First-principles data

compound & space group & system & theory & remark & result \\
\hline
tetragonal NbGa3(001)/tetragonal MgGeAs2(001) junction & - & - & r2SCAN+rVV10 & this method failed a lab check: work of separation & work of separation W_sep 1.86 J/m^2 \\
C3N6Sc2 & R-3c & p-type conduction & HSE06 with spin–orbit coupling & - & Seebeck coefficient (1e+18 cm⁻³ doping, 600 K) 831 μV/K; Seebeck coefficient (1e+19 cm⁻³ doping, 600 K) 633 μV/K; Seebeck coefficient (1e+20 cm⁻³ doping, 600 K) 434 μV/K; Seebeck coefficient (1e+21 cm⁻³ doping, 600 K) 235 μV/K \\
antifluorite Na2S & Fm-3m & Mg_Na, in the growth that favours it most & r2SCAN with HSE06 band edges & - & formation energy (E_F = E_g/2) -0.71 eV \\
Tl(0001) on top of ZrO2(−111) (baddeleyite type) & - & - & r2SCAN+rVV10 & - & interlayer distance at the interface 2.25 Å \\
Na2PtSe2 & Cmc2_1 & +2.4% uniaxial strain along [010], other dimensions held & GW (G0W0 from r2SCAN) & - & theoretical lowest direct band-gap energy E_dir 2.611 eV \\
Ag2AuZn6 & C2/m & - & r2SCAN meta-GGA & - & lightness in the CIE L*a*b* color space 90; a* value 4; yellowness (b*) 7; C* value in CIELAB color space 8 \\
Cu12S13Sb4 tetrahedrite & - & - & HSE06 hybrid DFT & - & theoretical bandgap 0.0 eV \\
ZnGeAsP & Cc & Zn vacancy, in the growth that favours it most & r2SCAN with HSE06 band edges & further charges may be stable & formation energy (E_F = E_g/2) 1.26 eV \\